Formula & Space group & Functional & Remark & Result \\
\hline
EuOF & R-3m & r²SCAN & - & volume of the unit cell (hexagonal axes) 252.5 Å³; number of atoms in the cell 18 \\
BaAc6Sb4Te2Se & I4/mmm & PBEsol & - & volume of the unit cell (Z = 2) 1028 Å³ \\
Hf$_{2}$Nb$_{3}$MoN$_{6}$ & Amm2 & r²SCAN & - & volume of the unit cell (Z = 2) 260.4 Å³ \\
AgHS & Aem2 & HSE06+D3 & - & volume of the unit cell (12 atoms) 228.9 Å³; volume per atom 19.07 Å³ \\
Mg$_{4}$Zn$_{4}$S$_{7}$Se & P3m1 & LDA & - & volume of the unit cell (16 atoms) 330.0 Å³; volume per atom 20.62 Å³ \\
GeSn2C3 & C2/m & PBEsol & - & volume of the unit cell (24 atoms) 356.3 Å³ \\
AlBAs2 & R3m & PBEsol & - & volume of the unit cell (hexagonal axes, 12 atoms) 218.0 Å³; volume per atom 18.17 Å³ \\
Ba$_{2}$AgSb & R3m & PBEsol & - & volume of the unit cell (hexagonal axes) 501.5 Å³; number of formula units Z 3; volume per atom 41.79 Å³ \\
CdAg$_{2}$TiS$_{4}$ & I$\bar{4}$ & PBEsol & - & volume of the unit cell 359.0 Å³; number of atoms in the cell 16 \\
TiO$_{2}$-II & Pbcn & PBE & - & volume of the unit cell 126.0 Å³; number of formula units Z 4 \\
Zr6MnSnPb & P-6 & LDA & - & volume of the unit cell (9 atoms) 185.6 Å³ \\
SrPdF$_{6}$ & Fm$\bar{3}$m & LDA & - & volume of the unit cell 603.5 Å³; number of formula units Z 4 \\
YInO$_{3}$ & R32 & PBEsol & - & volume of the unit cell (hexagonal axes, Z = 6) 407.8 Å³ \\
RbZn4P3 & P4/mmm & r²SCAN & - & volume of the unit cell (Z = 1) 165.0 Å³ \\
FePtSi & P6$_{3}$/mmc & HSE06 & doubtful & volume of the unit cell (Z = 2) 82.53 Å³; volume per atom 13.75 Å³ \\
Fe$_{3}$CoPd$_{4}$ & C2/m & PBEsol & - & volume of the unit cell (Z = 2) 208.9 Å³ \\
Ba$_{9}$Pd & P2$_{1}$/m & r²SCAN & - & volume of the unit cell 1197 Å³; number of formula units Z 2 \\
BaAl$_{2}$Cd$_{2}$ & I4/mmm & TM & - & volume of the unit cell (10 atoms) 249.6 Å³ \\
KRbI2O6 & Pm & HSE12s & - & volume of the unit cell 182.8 Å³; number of formula units Z 1 \\
FrKBr2 & R-3m & PET-MAD-S 1.6 (machine-learned potential) & - & volume of the unit cell (hexagonal axes) 525.5 Å³; number of atoms in the cell 12 \\
NaAu(SeO$_{3}$)$_{2}$ & P$\bar{1}$ & HSE06 & - & volume of the unit cell 191.9 Å³; number of formula units Z 1; volume per atom 19.19 Å³ \\
Al$_{2}$WN$_{4}$ & Cmmm & r²SCAN & - & volume of the unit cell (Z = 2) 148.1 Å³; volume per atom 10.58 Å³ \\
Ge$_{2}$CSe$_{6}$ & C222 & LDA & - & volume of the unit cell (18 atoms) 533.4 Å³; volume per atom 29.64 Å³ \\
RbGa3O5 & P212121 & r²SCAN & - & volume of the unit cell 536.4 Å³; number of atoms in the cell 36 \\